DFT results

Compound & Symmetry & Case & Functional & Remark & Result \\
\hline
Ag2AlBSe4 & I-4 & Se vacancy & r2SCAN with HSE06 band edges & - & photoluminescence linewidth at 300 K for recombination of a valence-band hole with the defect in charge state -1 0.34 eV \\
B$_{5}$Lu$_{3}$O$_{12}$ & #53 & missing oxygen atom, site 4h at 0 0.24 0.07 & r2SCAN with HSE06 band edges & further charges may be stable & photoluminescence linewidth at 300 K for recombination of a valence-band hole with the defect in charge state 0 0.91 eV \\